NaPu2Te3 (Immm) / r2SCAN+rVV10 / M<sub>tot</sub> per f.u. 11.00 μ_B